Calculated properties

Formula, Space group, Method, Total energy with respect to the I4/mmm structure [meV/atom]
CaC2-III, C2/m, PET-MAD-S 1.6 (machine-learned potential), -14.60